First-principles data

Within rigid-ion Morse (force field), Zr6Sr5BaO18 (space group P-6m2) is found to have a conventional cell volume (Z = 1) of 456.9 Å³.

InCsCl3 (space group R-3) was studied in r2SCAN, where its unit cell volume (hexagonal axes) equals 1001 Å³ and its number of formula units Z equals 6.

Within HSE06, Zr4Nb2B3C (space group C2) is found to have a volume of the conventional unit cell (20 atoms) of 310.9 Å³.

Within r2SCAN+D3(BJ)-ATM, CdSrOTe (space group P63mc) is found to have a volume of the unit cell of 204.7 Å³ and a number of formula units Z of 2.

Ni6PtMn2 (space group C2/m) was studied in PET-OMat-S (machine-learned potential), where its cell volume V equals 201.9 Å³, its number of formula units Z equals 2 and its volume per atom equals 11.22 Å³.

SnInBa (space group P63/mmc) was studied in r2SCAN, where its unit cell volume equals 419.9 Å³ and its number of atoms in the cell equals 12.

Within r2SCAN+D3(BJ)-ATM, SnC (space group P42/mnm) is found to have a unit-cell volume (8 atoms) of 133.7 Å³.

Within PBEsol, Si (space group C2/m) is found to have a cell volume V of 332.6 Å³ and a number of atoms in the cell of 16.

HgCd2S3 (space group I4/mmm) was studied in SevenNet-l3i5 (machine-learned potential), where its cell volume V equals 254.1 Å³, its number of atoms in the cell equals 12 and its volume per atom equals 21.17 Å³.

Within r2SCAN, V3O4 (space group I-43m) is found to have a volume of the unit cell (Z = 8) of 586.9 Å³.

Within r2SCAN-L, Pd2Nb3 (space group I4/mmm) is found to have a cell volume V of 167.3 Å³ and a number of formula units Z of 2.

Within r2SCAN, SnCa2PF3 (space group R-3m) is found to have a unit cell volume (hexagonal axes) of 736.3 Å³ and a number of formula units Z of 6.

Within r2SCAN+rVV10, Al3PS3 (space group Pc) is found to have a cell volume V (14 atoms) of 297.1 Å³.

Within PBE+D3, Sr2PbO4-type SnCd2O4 is found to have a unit cell volume of 183.7 Å³ and a number of atoms in the cell of 14.

Within r2SCAN+rVV10, VNb2Te2Se4 (space group P3m1) is found to have a volume of the unit cell of 219.1 Å³ and a number of atoms in the cell of 9.

Within r2SCAN+rVV10, CaNa2S2 (space group Pbcn) is found to have a unit cell volume of 498.2 Å³ and a number of formula units Z of 4.